Simulation summary

When LiCuIn₂Te₂Se₂ (Fmm2, no. 42) is calculated with PBEsol+U (remark: doubtful: it includes the strain energy of another functional's geometry), the formation energy referenced to the I4̄2m phases of LiCuIn₂Te₄ and LiCuIn₂Se₄ is 13.7 meV atom⁻¹. We ran r²SCAN + SOC on BaPtO2 (Cmcm) (remark: The undoped crystal's own electrons and holes change the coefficient by 10 μV/K or more up to 10¹⁸ per cm³ at 900 K, and the second set's often at heavier doping and lower temperature too. Those values hang on the gap, and on giving electrons and holes the same relaxation time. r2SCAN usually makes a gap too narrow. HSE06 gives these bands a gap of 1.85 eV) and found that its undoped conductivity σ along lattice vector a divided by scattering time τ at 600 K is 0.00028 ×10¹⁸ per Ω m s, its undoped conductivity σ along lattice vector a divided by scattering time τ at 900 K is 0.013 ×10¹⁸ per Ω m s, its undoped electrical conductivity over relaxation time along the b axis at 600 K is 0.00013 ×10¹⁸ per Ω m s, its undoped electrical conductivity over relaxation time along the b axis at 900 K is 0.0068 ×10¹⁸ per Ω m s, its intrinsic σ/τ along c at 600 K is 0.0011 ×10¹⁸ per Ω m s and its intrinsic σ/τ along c at 900 K is 0.051 ×10¹⁸ per Ω m s. We ran r²SCAN + SOC on conduction-band electrons in FePS (P2₁/c, no. 14) (remark: The undoped crystal's own electrons and holes change the coefficient by 10 μV/K or more up to 10¹⁸ per cm³ at 600 K and up to 10²⁰ at 900 K, and the second set's often at heavier doping and lower temperature too. Those values hang on the gap, and on giving electrons and holes the same relaxation time. r2SCAN usually makes a gap too narrow) and found that its thermoelectric power at 600 K and a carrier density of 1e+18 cm⁻³ is -343 uV/K, its thermoelectric power at 600 K and a carrier density of 1e+19 cm⁻³ is -482 uV/K, its thermoelectric power at 600 K and a carrier density of 1e+20 cm⁻³ is -296 uV/K and its thermoelectric power at 600 K and a carrier density of 1e+21 cm⁻³ is -130 uV/K. We ran r²SCAN+rVV10 on Fm-3m CdF2(110) on Cmcm Ta3N5(001) and found that its work of separation (WoS) is 1.94 J/m2, its minimum interfacial distance is 1.99 Å and its interface dipole potential step ΔV is 0.793 eV. When conduction-band electrons in NiHg₄ (Im3̄m, no. 229) is calculated with r²SCAN + SOC (remark: The undoped crystal's own electrons and holes change the coefficient by 10 μV/K or more up to 10²¹ per cm³ at 300 K, up to 10²¹ at 600 K and up to 10²¹ at 900 K, and the second set's often at heavier doping and lower temperature too. Those values, of which some even have their sign reversed, hang on the overlap, and on giving electrons and holes the same relaxation time), the thermoelectric power at 300 K and a carrier density of 1e+18 cm⁻³ is 2 uV/K, the thermoelectric power at 300 K and a carrier density of 1e+19 cm⁻³ is 2 uV/K, the thermoelectric power at 300 K and a carrier density of 1e+20 cm⁻³ is 2 uV/K and the thermoelectric power at 300 K and a carrier density of 1e+21 cm⁻³ is 4 uV/K. When ZnSnP₂(101) (I4̄2d) with a MgSiAs₂(101) (I4̄2d) overlayer, coincidence cell 2 is calculated with r²SCAN+rVV10 (remark: not checked against measurements), the valence-band edge of MgSiAs₂ above that of ZnSnP₂ is -0.17 eV and the conduction-band edge of MgSiAs₂ above that of ZnSnP₂ is -0.02 eV. When Cs₃Na₃CdCl₈ (R3̄m, no. 166) is calculated with r²SCAN+rVV10, the effective mass of electrons is 0.52 m_e. We ran r²SCAN on FeIr₅ (Cmmm, no. 65) and found that its calculated E_gap is 0.00 eV.